We ran r2SCAN meta-GGA on beta-ClCu and found that its ΔE_f is -0.55 eV/atom. When ClCu (nantokite, F-43m) is measured, the formation enthalpy is -137.2 kJ/mol, or -0.711 eV/atom (298 K).
We ran r2SCAN meta-GGA on Cs3F6Ga (#225) and found that its ΔE_f is -3.04 eV/atom.
We ran r2SCAN+rVV10 on ILa2Ni (#194) (non-spin-polarized) and found that its ΔE_f is -0.81 eV/atom.
When HgO3V (#2) is calculated with r2SCAN+rVV10, the ΔE_f is -1.91 eV/atom.
When AuGeLi2 (#216) is calculated with MS2 (remark: doubtful: it includes the strain energy of another functional's geometry), the ΔE_f is -0.50 eV/atom.
When rock-salt LaTe is calculated with PBE+D3(BJ), the ΔE_f is -1.60 eV/atom. Experiment gives it a formation enthalpy of -279.2 kJ/mol (298 K, Knudsen effusion mass spectrometry).
We ran r2SCAN+rVV10 on BeGe3Na2 (#25) and found that its ΔE_f is -0.08 eV/atom.
When HgO2Si (#227) is calculated with r2SCAN meta-GGA, the ΔE_f is -2.03 eV/atom.
When Nb4Sb2TaTe2 (#8) is calculated with r2SCAN+rVV10, the ΔE_f is -0.39 eV/atom.
When CaNb2O6 (#60) is calculated with r2SCAN+rVV10, the ΔE_f is -3.17 eV/atom. Experiment gives it a formation enthalpy of -2675.2 kJ/mol (298 K).
When Ga3O6Tl (#8) is calculated with HSE06 hybrid DFT, the ΔE_f is -1.56 eV/atom.
We ran DFT (PBEsol) on AsH2Rb (#7) and found that its ΔE_f is -0.22 eV/atom.
When Al2MgP2 (#194) is calculated with r2SCAN+rVV10, the ΔE_f is -0.56 eV/atom.
We ran r2SCAN+rVV10 on KCaSb (P4/nmm) and found that its ΔE_f is -0.97 eV/atom.
When Cl5Cs3Fe (#140) is calculated with r2SCAN+U+rVV10, the ΔE_f is -1.96 eV/atom.
We ran r2SCAN+D3(BJ) on CdHgS2 (#156) and found that its ΔE_f is -0.52 eV/atom.
We ran SCAN on MgPb2S2Se (#164) (remark: doubtful: it includes the strain energy of another functional's geometry) and found that its ΔE_f is -0.88 eV/atom.
We ran r2SCAN meta-GGA on CaGeO3 (#167) and found that its ΔE_f is -2.46 eV/atom. As measured, CaGeO3 (triclinic, P-1) has a formation enthalpy of -1285.3 kJ/mol (298 K).
When AsGeLi5Zn (#187) (non-spin-polarized) is calculated with r2SCAN meta-GGA, the ΔE_f is -0.60 eV/atom.
We ran BEEF-vdW on CrF3Fe2O3 (#2) and found that its ΔE_f is -1.93 eV/atom.
We ran r2SCAN meta-GGA on OTeZr (#129) and found that its ΔE_f is -2.37 eV/atom.
When HgCd3Te2Se2 (C2/m) is calculated with r2SCAN meta-GGA, the ΔE_f is -0.44 eV/atom.
When Ba2Cl2O2Zn (#139) is calculated with r2SCAN meta-GGA, the ΔE_f is -2.55 eV/atom.
We ran r2SCAN meta-GGA on FeMnN3Si (#4) and found that its ΔE_f is -0.71 eV/atom.